Task: estimate the r2SCAN+U+rVV10 shifted to the HSE06 gap result for KNiScCl₆ in P312, #149.
Answer: photon energy hν at the 1 per micron onset of direct absorption 4.91 eV, calculated blueshift of the absorption onset from the bandgap 0.33 eV, photon energy hν at the 10 per micron onset of direct absorption 5.02 eV, direct-transition absorption coefficient α(589 nm) 0.00 per μm and ideal solar cell efficiency η (thickness L = 0.5 μm, direct absorption) 0.0 %

Q: What does PET-MAD-S 1.6 (machine-learned potential) give for Zr2AgAuZn2 in P-6m2?
A: The Hill-averaged shear modulus GH is 39.86 GPa, the Hill-averaged Young's modulus is 106.0 GPa, the elastic stiffness coefficient c11 is 185.5 GPa, the elastic stiffness coefficient c12 is 85.28 GPa, the elastic stiffness coefficient c13 is 78.19 GPa and the elastic stiffness coefficient c33 is 112.7 GPa.

Q: What does r2SCAN give for YCdIO₆ in P-31c, #163?
A: The mean Bader charge on yttrium atoms is 2.29 e, the mean Bader charge on cadmium atoms is 1.44 e, the mean Bader charge on iodine atoms is 3.64 e and the mean Bader charge on oxygen atoms is -1.23 e.

Task: estimate the r2SCAN result for TiTa₅ in Cmmm, #65.
Answer: total DOS at the Fermi energy calculated with SOC 1.35 per eV per atom and spin-orbit-corrected cohesive energy E_coh 7.00 eV per atom

Task: estimate the r2SCAN + SOC result for electrons in Ba2Cu2ZrS5 in C2/m (remark: The undoped crystal's own electrons and holes change the coefficient by 10 μV/K or more up to 10¹⁹ per cm³ at 600 K and up to 10²⁰ at 900 K, and the second set's often at heavier doping and lower temperature too. Those values hang on the gap, and on giving electrons and holes the same relaxation time. r2SCAN usually makes a gap too narrow. HSE06 gives these bands a gap of 0.95 eV).
Answer: Seebeck coefficient at 900 K and a carrier concentration of 1e+18 cm⁻³ -73 μV/K, Seebeck coefficient at 900 K and a carrier concentration of 1e+19 cm⁻³ -131 μV/K, Seebeck coefficient at 900 K and a carrier concentration of 1e+20 cm⁻³ -232 μV/K and Seebeck coefficient at 900 K and a carrier concentration of 1e+21 cm⁻³ -79 μV/K

Q: What does r2SCAN give for MgAu2Zn in I-4m2?
A: The free-carrier plasma energy without interband screening is 6.92 eV, the smallest eigenvalue of the unscreened plasma frequency tensor is 5.56 eV, the localized surface plasmon resonance quality factor −ε1/ε2 at 633 nm is 1.0, the solar absorptance of an opaque sample is 26 %, the visible light transmittance of a 10 nm film is 22 % and the hyperbolic window width is 0.05 eV.

Task: estimate the r2SCAN result for MnPdAu₂ in I-4m2, #119.
Answer: hyperbolic window width 0.00 eV and average interband contribution to Im(ε) in the 800–2500 nm range 18

Q: What does r2SCAN give for SrCaAuSb in F-43m, #216 (+1.5% [100] uniaxial strain, lateral dimensions fixed)?
A: The lowest optical phonon frequency at Γ (imaginary shown as negative) is 38.88 cm⁻¹.

Task: estimate the r2SCAN+rVV10 result for RuI₂Cl in Amm2, #38.
Answer: mean Bader charge on ruthenium atoms 0.67 e, mean Bader charge on iodine atoms -0.12 e and mean Bader charge on chlorine atoms -0.44 e

Task: estimate the SCAN+rVV10 result for V₃CrAl₂C₂ in P3m1, #156 (remark: doubtful: it includes the strain energy of another functional's geometry).
Answer: formation energy from the elements -0.46 eV per atom

Q: What does r2SCAN give for a (0001) slab of ZrPd₃In₂ in P-3m1, #164?
A: The E_surf is 1.00 J/m^2.

Task: estimate the LDA result for ZnCuSnSiAs4 in I-4.
Answer: vL (polycrystal) 4.501 km/s, transverse sound velocity vt of the polycrystalline aggregate 2.217 km/s and Debye temperature from elastic constants 265.0 K